Calculated properties

r²SCAN gives CaY₇SbSi₃O₂₀ (P1) a magnetization M of 0.00 Bohr magnetons per atom.

r²SCAN+rVV10 gives K₃Tc₄O₁₂ (Im3̄m) a magnetization M of 0.00 Bohr magnetons per atom.

r²SCAN gives Zr5In4 (P63/mcm) a magnetization M of 0.00 Bohr magnetons per atom.

r²SCAN predicts that Ni₂Rh₃Ir₂ (P1̄) has a magnetization M of 0.28 Bohr magnetons per atom.

r²SCAN gives SrMnSi (P4/nmm) a magnetization M of 0.00 Bohr magnetons per atom.

r²SCAN predicts that Ti₇Fe₁₇Si₈ (Fm3̄m) has a magnetization M of 0.12 Bohr magnetons per atom.

r²SCAN gives Ti₃AuO (Pm3̄m) a magnetization M of 0.38 Bohr magnetons per atom.

r²SCAN predicts that TmZnSn (P6₃/mmc) (remark: doubtful: the cells may be in different spin or electronic states, so their differences needn't come from the stated change) has a magnetization M of 0.48 Bohr magnetons per atom.

r²SCAN+rVV10 predicts that Tl₂PbPuBr₈ (P2/m) has a magnetization M of 0.00 Bohr magnetons per atom.

HSE predicts that Sr₂Fe₃O₆Te (I4/mmm) has a magnetization M of 0.00 Bohr magnetons per atom.

r²SCAN+U gives Ni3VO5 (Pbcm) a magnetization M of 0.00 Bohr magnetons per atom.

r²SCAN predicts that ScCoRu (Imma) has a magnetization M of 0.00 Bohr magnetons per atom.